DFT results

AMSET without the carriers' screening of phonons (r²SCAN's bands fitted to HSE06's, with spin-orbit coupling) run on Bi2Sr4Te (space group I-42d), temperature: 600, bands: hse06, carriers: electrons, doping: 19 finished: μe (AMSET, 600 K) = 109 cm²/(V s), electron drift mobility along the second-best axis at T = 600 K from AMSET = 75 cm²/(V s), relative contribution of polar optical phonons to electron scattering in the pure crystal at 600 K = 97 %, electron POP scattering rate at 600 K (undoped crystal) = 88.7 per ps, electron drift mobility μ computed using AMSET at a carrier density of 10¹⁹ cm⁻³ and 600 K = 68 cm²/(V s), AMSET n-type conductivity at 600 K for n = 10¹⁹ cm⁻³ = 108 S/cm